{"formula": "TaVO5", "sg": "P21/c", "xc": "a learned potential, harmonic, on a structure that the potential relaxed and DFT didn't", "edge ratio ν_high/ν_low of the lowest-lying vibrational band gap predicted by an ML potential (1 for a gapless spectrum)": 1.41, "ZPE (MLIP) [meV/atom]": 71.6, "harmonic lattice entropy at 298 K from ML force field phonons [J/(mol K)]": 147.7}